DFT results

| compound | space group | system | theory | result |
|---|---|---|---|---|
| Cu2GaAlSe4 | I-42m | at 600 K | DFT (r2SCAN) | lattice component of thermal conductivity (κ_l) 3.1 W/m·K; lattice thermal conductivity κ_pure of isotopically pure material 3.1 W/m·K; lattice thermal conductivity including grain-boundary scattering (100 nm grains) 1.8 W/m·K; phonon thermal diffusivity D_ph 1.7 mm²/s; volumetric specific heat at constant volume 1.88 MJ/(m³ K); mode-heat-capacity-weighted average anharmonic linewidth as a percentage of frequency 4.4 |
| alpha-calcium chromite | - | at 300 K | r2SCAN+U | lattice component of thermal conductivity (κ_l) 19 W/m·K; lattice thermal conductivity κ_pure of isotopically pure material 20 W/m·K; lattice thermal conductivity including grain-boundary scattering (100 nm grains) 11 W/m·K; phonon thermal diffusivity D_ph 7.4 mm²/s; volumetric specific heat at constant volume 2.61 MJ/(m³ K); mode-heat-capacity-weighted average anharmonic linewidth as a percentage of frequency 0.73 |
| K3B6O10Br | R3m | at 600 K | DFT (r2SCAN) | κ_lat (a axis) 1.6 W/m·K; lattice thermal conductivity along [010] 1.6 W/m·K; lattice thermal conductivity along [001] 1.4 W/m·K |
| Al2CaGe2O8 | P-3 | at 600 K | DFT (r2SCAN) | κ_lat (a axis) 3.4 W/m·K; lattice thermal conductivity along [010] 3.4 W/m·K; lattice thermal conductivity along [001] 2.5 W/m·K |
| cesium gallium selenide Cs3GaSe3 | P21/c | at 300 K | r2SCAN+rVV10 | κ_lat (a axis) 0.29 W/m·K; lattice thermal conductivity along [010] 0.25 W/m·K; lattice thermal conductivity along [001] 0.28 W/m·K |
| magnesium chromium vanadium oxide Mg2CrV3O8 | R-3 | at 600 K | r2SCAN+U | lattice component of thermal conductivity (κ_l) 14 W/m·K; lattice thermal conductivity κ_pure of isotopically pure material 14 W/m·K; lattice thermal conductivity including grain-boundary scattering (100 nm grains) 8.8 W/m·K; phonon thermal diffusivity D_ph 3.9 mm²/s; volumetric specific heat at constant volume 3.58 MJ/(m³ K); mode-heat-capacity-weighted average anharmonic linewidth as a percentage of frequency 1.7 |
| B3AsO6 | C2 | at 300 K | DFT (r2SCAN) | lattice component of thermal conductivity (κ_l) 3.6 W/m·K; lattice thermal conductivity κ_pure of isotopically pure material 3.7 W/m·K; lattice thermal conductivity including grain-boundary scattering (100 nm grains) 3.0 W/m·K; phonon thermal diffusivity D_ph 1.7 mm²/s; volumetric specific heat at constant volume 2.13 MJ/(m³ K); mode-heat-capacity-weighted average anharmonic linewidth as a percentage of frequency 6.7 |
| LiSrP | P63/mmc | at 300 K | DFT (r2SCAN) | κ_lat (a axis) 3.6 W/m·K; lattice thermal conductivity along [010] 3.6 W/m·K; lattice thermal conductivity along [001] 3.4 W/m·K |